Calculated properties

Sr2YCu2AlO7 (Ima2), at 600 K by r2SCAN => median speed (heat carriers along the best direction) 2.2 km/s, median lifetime (heat carriers along the best direction) 0.71 ps
α-manganese(III) oxyhydroxide, 600 K by r²SCAN+U => median speed (heat carriers along the best direction) 3.9 km/s, median lifetime (heat carriers along the best direction) 3.2 ps